ZnN₆ [C2], -2.4% biaxial strain parallel to (001) | r2SCAN (remark: doubtful: two programs disagree under PBEsol) | lattice parameter c 7.342 angstrom